Calculated properties

r²SCAN+SOC run on As4 Ni3 Pd1 Ti1 Zr2 (space group Pm), free holes (remark: The undoped crystal's own electrons and holes change the coefficient by 10 μV/K or more up to 10²⁰ per cm³ at 300 K, up to 10²¹ at 600 K and up to 10²¹ at 900 K, and the second set's often at heavier doping and lower temperature too. Those values, of which some even have their sign reversed, hang on the overlap, and on giving electrons and holes the same relaxation time. r2SCAN can close a real gap. HSE06 gives these bands no gap) finished: absolute Seebeck coefficient S(T = 600 K) at doping level N = 1e+18 cm⁻³ = -10 μV K⁻¹, absolute Seebeck coefficient S(T = 600 K) at doping level N = 1e+19 cm⁻³ = -9 μV K⁻¹, absolute Seebeck coefficient S(T = 600 K) at doping level N = 1e+20 cm⁻³ = -3 μV K⁻¹, absolute Seebeck coefficient S(T = 600 K) at doping level N = 1e+21 cm⁻³ = 32 μV K⁻¹
HSE06+SOC run on Se1 Te4 Zn5 (space group P3m1), free holes finished: absolute Seebeck coefficient S(T = 600 K) at doping level N = 1e+18 cm⁻³ = 435 μV K⁻¹, absolute Seebeck coefficient S(T = 600 K) at doping level N = 1e+19 cm⁻³ = 246 μV K⁻¹, absolute Seebeck coefficient S(T = 600 K) at doping level N = 1e+20 cm⁻³ = 119 μV K⁻¹
HSE06+SOC run on O11 Sr3 Te4 (space group P-1), free holes finished: absolute Seebeck coefficient S(T = 600 K) at doping level N = 1e+18 cm⁻³ = 756 μV K⁻¹, absolute Seebeck coefficient S(T = 600 K) at doping level N = 1e+19 cm⁻³ = 557 μV K⁻¹, absolute Seebeck coefficient S(T = 600 K) at doping level N = 1e+20 cm⁻³ = 359 μV K⁻¹, absolute Seebeck coefficient S(T = 600 K) at doping level N = 1e+21 cm⁻³ = 157 μV K⁻¹
HSE06+SOC run on O3 Rb2 Sn2 (space group R-3m), free holes finished: absolute Seebeck coefficient S(T = 600 K) at doping level N = 1e+18 cm⁻³ = 413 μV K⁻¹, absolute Seebeck coefficient S(T = 600 K) at doping level N = 1e+19 cm⁻³ = 223 μV K⁻¹, absolute Seebeck coefficient S(T = 600 K) at doping level N = 1e+20 cm⁻³ = 80 μV K⁻¹
r²SCAN+SOC run on NaClO4·2H2O (space group P-1), free holes (remark: The holes are so heavy that they may hop rather than move in bands, which the calculation assumes) finished: absolute Seebeck coefficient S(T = 600 K) at doping level N = 1e+18 cm⁻³ = 854 μV K⁻¹, absolute Seebeck coefficient S(T = 600 K) at doping level N = 1e+19 cm⁻³ = 656 μV K⁻¹, absolute Seebeck coefficient S(T = 600 K) at doping level N = 1e+20 cm⁻³ = 458 μV K⁻¹, absolute Seebeck coefficient S(T = 600 K) at doping level N = 1e+21 cm⁻³ = 260 μV K⁻¹
HSE06+SOC run on Al1 O3 Rh1 (space group P63/mmc), free holes (remark: The holes are so heavy that they may hop rather than move in bands, which the calculation assumes) finished: absolute Seebeck coefficient S(T = 600 K) at doping level N = 1e+18 cm⁻³ = 900 μV K⁻¹, absolute Seebeck coefficient S(T = 600 K) at doping level N = 1e+19 cm⁻³ = 702 μV K⁻¹, absolute Seebeck coefficient S(T = 600 K) at doping level N = 1e+20 cm⁻³ = 503 μV K⁻¹, absolute Seebeck coefficient S(T = 600 K) at doping level N = 1e+21 cm⁻³ = 305 μV K⁻¹
r²SCAN+SOC run on Au1 Ge1 Y1 (space group P63mc), free holes (remark: The undoped crystal's own electrons and holes change the coefficient by 10 μV/K or more up to 10²⁰ per cm³ at 300 K, up to 10²⁰ at 600 K and up to 10²⁰ at 900 K, and the second set's often at heavier doping and lower temperature too. Those values, of which some even have their sign reversed, hang on the overlap, and on giving electrons and holes the same relaxation time. r2SCAN can close a real gap. HSE06 gives these bands no gap) finished: absolute Seebeck coefficient S(T = 600 K) at doping level N = 1e+18 cm⁻³ = -17 μV K⁻¹, absolute Seebeck coefficient S(T = 600 K) at doping level N = 1e+19 cm⁻³ = -16 μV K⁻¹, absolute Seebeck coefficient S(T = 600 K) at doping level N = 1e+20 cm⁻³ = -2 μV K⁻¹, absolute Seebeck coefficient S(T = 600 K) at doping level N = 1e+21 cm⁻³ = 29 μV K⁻¹
r²SCAN+SOC run on B2 Ca1 O6 Pd1 (space group R-3), free holes finished: absolute Seebeck coefficient S(T = 600 K) at doping level N = 1e+18 cm⁻³ = 820 μV K⁻¹, absolute Seebeck coefficient S(T = 600 K) at doping level N = 1e+19 cm⁻³ = 621 μV K⁻¹, absolute Seebeck coefficient S(T = 600 K) at doping level N = 1e+20 cm⁻³ = 423 μV K⁻¹, absolute Seebeck coefficient S(T = 600 K) at doping level N = 1e+21 cm⁻³ = 226 μV K⁻¹
r²SCAN+U+SOC run on Ca2Ni3O8 (space group C2/m), electrons (remark: The undoped crystal's own electrons and holes change the coefficient by 10 μV/K or more up to 10¹⁹ per cm³ at 900 K, and the second set's often at heavier doping and lower temperature too. Those values hang on the gap, and on giving electrons and holes the same relaxation time. HSE06 gives these bands a gap of 2.47 eV) finished: absolute Seebeck coefficient S(T = 600 K) at doping level N = 1e+18 cm⁻³ = -764 μV K⁻¹, absolute Seebeck coefficient S(T = 600 K) at doping level N = 1e+19 cm⁻³ = -566 μV K⁻¹, absolute Seebeck coefficient S(T = 600 K) at doping level N = 1e+20 cm⁻³ = -368 μV K⁻¹, absolute Seebeck coefficient S(T = 600 K) at doping level N = 1e+21 cm⁻³ = -173 μV K⁻¹
r²SCAN+SOC run on 2H-WS2, free holes (remark: The undoped crystal's own electrons and holes change the coefficient by 10 μV/K or more up to 10¹⁸ per cm³ at 900 K, and the second set's often at heavier doping and lower temperature too. Those values hang on the gap, and on giving electrons and holes the same relaxation time. r2SCAN usually makes a gap too narrow. HSE06 gives these bands a gap of 1.60 eV) finished: absolute Seebeck coefficient S(T = 600 K) at doping level N = 1e+18 cm⁻³ = 533 μV K⁻¹, absolute Seebeck coefficient S(T = 600 K) at doping level N = 1e+19 cm⁻³ = 337 μV K⁻¹, absolute Seebeck coefficient S(T = 600 K) at doping level N = 1e+20 cm⁻³ = 158 μV K⁻¹, absolute Seebeck coefficient S(T = 600 K) at doping level N = 1e+21 cm⁻³ = 59 μV K⁻¹
r²SCAN+SOC run on N3 P1 Zr1 (space group C2/c), free holes finished: absolute Seebeck coefficient S(T = 600 K) at doping level N = 1e+18 cm⁻³ = 663 μV K⁻¹, absolute Seebeck coefficient S(T = 600 K) at doping level N = 1e+19 cm⁻³ = 465 μV K⁻¹, absolute Seebeck coefficient S(T = 600 K) at doping level N = 1e+20 cm⁻³ = 272 μV K⁻¹, absolute Seebeck coefficient S(T = 600 K) at doping level N = 1e+21 cm⁻³ = 113 μV K⁻¹
HSE06+SOC run on 1T-ZrTe2 (space group P-3m1), holes finished: absolute Seebeck coefficient S(T = 600 K) at doping level N = 1e+18 cm⁻³ = -29 μV K⁻¹, absolute Seebeck coefficient S(T = 600 K) at doping level N = 1e+19 cm⁻³ = -29 μV K⁻¹, absolute Seebeck coefficient S(T = 600 K) at doping level N = 1e+20 cm⁻³ = -24 μV K⁻¹, absolute Seebeck coefficient S(T = 600 K) at doping level N = 1e+21 cm⁻³ = 23 μV K⁻¹